Q: What does r2SCAN+rVV10 give for Y2PtTe (R-3m)?
A: The modulus of elasticity in shear is 31.9 GPa, the modulus of elasticity is 83.6 GPa, the Poisson ratio (ν) is 0.31, the volumetric mass density is 7.77 g/cc, the modulus of hydrostatic compression is 73.0 GPa and the A_U is 0.89.

Task: estimate the r2SCAN result for V7Cu (I4/mmm).
Answer: c33 262.0 GPa, c44 34.79 GPa, ν_H 0.387, longitudinal sound speed in the polycrystalline material 6.160 km s⁻¹, polycrystalline shear wave velocity 2.649 km s⁻¹ and Debye temperature (elastic) 378.6 K

Task: estimate the r2SCAN result for CdSiAsP (Cc).
Answer: stiffness matrix element C44 52.6 GPa, stiffness matrix element C55 52.6 GPa, stiffness matrix element C66 31.1 GPa, stiffness matrix element C15 -1.2 GPa, stiffness matrix element C25 1.2 GPa and stiffness matrix element C35 -1.2 GPa

Task: estimate the the study of a defect (r2SCAN+rVV10, along one configuration coordinate) result for As on Se's site in CdZn2Se3 (Cc).
Answer: HR factor of the defect 13.8 and width of the acceptor-related luminescence band at room temperature 0.30 eV

Q: What does HSE06+BSE give for Ruddlesden-Popper barium orthostannate (I4/mmm) (under uniaxial strain of +1% in the [110] direction)?
A: The power reflection coefficient at 589 nm is 13.11 % and the refractive index at 589 nm is 2.135.

Task: estimate the r2SCAN+rVV10 result for CuInSiTe4 (110) (I-4) (CuInTe2-terminated, with Te beneath, from the bulk band edges).
Answer: E_vac − E_CBM 4.3 eV

Q: What does r2SCAN+SOC give for Pd7BiTe2 (I4/mmm)?
A: The DOS within ~0.2 eV of E_F is 0.452 states/eV per atom.

Q: What does PBEsol give for the point defect V_{Ir}⁰ (site 1 of 3) in Y2Ir4GeSi3 (P-4m2) (30-site supercell)?
A: The DOS within ~0.4 eV of E_F is 0.493 states/eV per atom.